Calculated properties

When CaLuAgS3 [C2/m, No. 12] is calculated with r²SCAN, the calculated band gap is 1.04 eV. When Bi4(P2Se6)3 [P21/c] is calculated with r²SCAN+rVV10 shifted to the HSE06 gap, the calculated onset above band gap is 0.26 eV, the onset of direct absorption at 10 per μm is 2.56 eV, the direct absorption at 589 nm is 0.51 per μm and the efficiency of an ideal solar cell 0.5 μm thick by direct absorption is 17.8 %. When LiBe2GaSe4 [Pmn2_1, No. 31] is calculated with DD-RSH-CAM with spin-orbit coupling, the calculated excess of the least direct gap over the band gap by DD-RSH-CAM is 0.41 eV. When TiPd5Hg2 [P4/mmm] is calculated with GGA-PBEsol, the volume is 15.7 Å³ per atom. When stannite Cu2CdSiTe4 [I-42m, No. 121] is calculated with r²SCAN+rVV10, the lattice thermal conductivity along a at 300 K by the Boltzmann equation in r2SCAN is 5.43 W/(m K), the lattice thermal conductivity along b at 300 K by the Boltzmann equation in r2SCAN is 5.43 W/(m K), the lattice thermal conductivity along c at 300 K by the Boltzmann equation in r2SCAN is 4.28 W/(m K), the free path beyond which half of the heat is carried at 300 K by the Boltzmann equation in r2SCAN is 121.6 nm, the mean lattice thermal conductivity with one isotope of each element at 300 K by the Boltzmann equation in r2SCAN is 5.12 W/(m K) and the share of the heat-carrying phonons' scattering that is by four-phonon collisions at 300 K by the Boltzmann equation in r2SCAN is 17.0 %. When SrMgPCl [P3m1, No. 156] is calculated with GGA-PBEsol, the static dielectric constant is 9.5. We ran r²SCAN on a learned potential's paths on Ba hopping between interstitial positions in BaNb2O6 [Pbam, No. 55] (ion charge: 2, path: the easiest) and found that its migration barrier is 2.59 eV. We ran HSE on neutral Vac_As (site 7 of 8) in In4Ga3AlAs8 [Pm, No. 6] (supercell of 32 atoms) and found that its calculated gap between filled and empty levels is 0.000 eV. We ran r²SCAN+D3(BJ) on Cs5H4F [R-3m, No. 166] and found that its volume is 30.4 Å³ per atom. We ran r²SCAN+rVV10 on TaOCl2 [C2/m, No. 12] and found that its barrier to sliding is 4.91 meV/Å² and its barrier to sliding, at the harder gap if there are two is 4.91 meV/Å². When AgIn2Te3At [Cm, No. 8] is calculated with r²SCAN+rVV10 shifted to the HSE06 gap, the calculated onset above band gap is 0.26 eV, the onset of direct absorption at 10 per μm is 2.28 eV, the direct absorption at 589 nm is 6.2 per μm and the efficiency of an ideal solar cell 0.5 μm thick by direct absorption is 26.2 %. We ran r²SCAN on Ta3Rh4Cu [Pmma, No. 51] and found that its permittivity at 633 nm (ε1) is 2.8 and its permittivity at 633 nm (ε2) is 28.